Computed values

Task: estimate the DFT (r2SCAN) result for La3ZnAl3Ge2 (P-62m).
Answer: reflectance at 450 nm 58 %, reflectance at 550 nm 58 %, reflectance at 633 nm 58 % and reflectance at 650 nm 59 %

Task: estimate the DFT (r2SCAN) result for the (11-2) facet of KFeS<sub>2</sub> (potassium dithioferrate) (#15).
Answer: surface energy σ 0.4 J/m²

Task: estimate the DFT (r2SCAN) result for TaNbO5 (Cc).
Answer: P<sub>sp</sub> 89.0 μC/cm2, upper limit of the energy barrier to polarisation reversal 41.7 meV atom⁻¹, upper bound to the double-well depth of the polar distortion 6.3 meV atom⁻¹, upper bound on the ideal switching field 23.9 MV/cm and total-energy difference E(nonpolar reference) − E(polar) 6.3 meV atom⁻¹

Task: estimate the DFT (r2SCAN) result for La<sub>2</sub>Ba<sub>3</sub>Sb<sub>4</sub> (#2).
Answer: volume 38 Å^3/atom

Q: What does DFT (r2SCAN) give for Mg<sub>2</sub>Ag<sub>2</sub>SeO<sub>6</sub> (#12)?
A: The ΔE<sub>hull</sub> is 37 meV atom⁻¹, the cohesive energy is 4.01 eV atom⁻¹ and the ρ is 5.19 g/cm^3.

Task: estimate the DFT (r2SCAN) result for Ta2CoAl3 (R-3m).
Answer: modulus of rigidity 131 GPa, E-modulus 317 GPa, Poisson's ratio σ 0.21, ρ 9.49 g/cm^3, bulk modulus under hydrostatic loading 180 GPa and A<sub>U</sub> 0.01

Task: estimate the hybrid DFT (HSE06) result for platinum-site copper (Cu<sub>Pt</sub>) in L12 Ni<sub>3</sub>Pt (#221) (1-in-8 replacement) (remark: doubtful: the cells may be in different spin or electronic states, so their differences needn't come from the stated change).
Answer: N(E) within ~0.4 eV of E<sub>F</sub> 0.300 states/eV per atom, spin polarization around the Fermi energy -51.76 %, total magnetic moment per cell 25.96 μB and largest local spin magnetic moment μ<sub>spin</sub> 1.078 μB

Task: estimate the r2SCAN+U shifted to the HSE06 gap result for VNa<sub>4</sub>O<sub>4</sub> (#2).
Answer: static refractive index n(0) 1.71, ε<sub>inf</sub> 2.91, refractive index at a wavelength of 589 nm 1.76, long-wavelength birefringence 0.033, Δn at 589 nm 0.036 and direct-transition absorption onset at α = 1 × 10⁴ cm⁻¹ 2.43 eV

Task: estimate the PET-OMat-S (machine-learned potential) result for the (110) facet of Ni<sub>3</sub>Pd<sub>2</sub>PtFe<sub>4</sub> (#99) (t<sub>film</sub> = 5.5 Å).
Answer: surface energy σ 2.0 J/m²

Task: estimate the DD-r2SCANH with spin-orbit coupling result for Cd<sub>3</sub>MgO<sub>4</sub> (#215).
Answer: calculated bandgap energy 2.4 eV

Q: What does r2SCAN+rVV10 give for AuPd (#166)?
A: The ρ is 15.81 g/cm^3, the energy relative to competing phases is 36 meV atom⁻¹, the cohesive energy is 4.20 eV atom⁻¹ and the density of states at the Fermi energy is 0.57 per eV per atom.

Q: What does DFT (r2SCAN) give for YCoIrB2 (I-4m2)?
A: The V<sub>zz</sub> at the Y nucleus is -9.27 ×10²¹ V/m², the η<sub>Q</sub>(Y) is 0.00 and the η<sub>Q</sub>(Co) is 0.00.

Task: estimate the rVV10 result for AlSiTe<sub>3</sub> (#12) (remark: doubtful).
Answer: hole effective mass (harmonic mean over directions) 0.385 m_e

Q: What does DFT (LDA) give for Zn<sub>6</sub>Ta<sub>2</sub>Sc (#191) (remark: doubtful: it includes the strain energy of another functional's geometry)?
A: The heat of formation is -0.1 eV atom⁻¹.

Q: What does DFT (r2SCAN) give for V<sub>10</sub>Si<sub>6</sub>P (#162)?
A: The heat of formation is -0.7 eV atom⁻¹.

Task: estimate the DFT-PBEsol result for the (101) facet of MgScHo (#62).
Answer: E<sub>vac</sub> − E<sub>F</sub> 3.4 eV